Calculated properties

When a (100)-oriented surface of indium monoselenide (InSe) [Pnnm] (outermost layer Se, subsurface In and Se, from the bulk band edges) is calculated with r2SCAN+rVV10, the valence band maximum below the vacuum level is 6.45 eV. When (S8)3(PBr3) [R3m] is calculated with r2SCAN+rVV10, the theoretical band gap is 2.47 eV. When Sr2TiMoO6 [Pmmm] is calculated with r2SCAN+U, the ωp is 2.17 eV, the rms Fermi velocity ⟨v_F²⟩^(1/2) is 5.87 ×10⁵ m/s, the product of resistivity and mean free path is 61.3 ×10⁻¹⁶ Ω m², the minimum plasma energy ħω_p is 0.09 eV, the highest plasma frequency ωp in any direction is 3.75 eV and the resistivity × MFP along the best axis is 20.6 ×10⁻¹⁶ Ω m². When YSc2In3 [P4/mmm] is calculated with r2SCAN meta-GGA, the mean atoms-in-molecules (AIM) basin volume for Y is 18.6 Å^3, the mean atoms-in-molecules (AIM) basin volume for Sc is 13.6 Å^3 and the mean atoms-in-molecules (AIM) basin volume for In is 32.0 Å^3. When In2GaAlP4 [Cm] is calculated with r2SCAN meta-GGA, the unit-cell parameter a is 13.37 Å, the b lattice parameter is 4.018 Å, the c-axis length is 6.957 Å, the theoretical density is 4.062 g/cm^3, the mean NN distance is 2.411 Å and the angle β between the conventional lattice vectors a and c is 100.0 deg. When Bi substituting for Te in a sheet of TeSe2 (1 in 12) is calculated with DFT (PBEsol), the net spin magnetic moment per cell is 1 Bohr magnetons and the largest on-site spin moment is 0.397 Bohr magnetons. We ran r2SCAN+U on Rb3Co2PaO6 [C2/m] and found that its theoretical min. direct gap is 2.92 eV and its theoretical band-gap energy (incl. SOC) is 2.82 eV. When Ca3IrIn3Sn2 [P-62m] is calculated with r2SCAN meta-GGA, the mean imaginary dielectric constant ε₂ due to interband transitions at wavelengths of 800 to 2500 nm is 18.